| Formula | Symmetry | Theory | Remark | Reciprocal of the direction-averaged inverse hole effective mass [m_0] |
|---|---|---|---|---|
| RbAgSe | P4/nmm | r²SCAN | doubtful | 0.819 |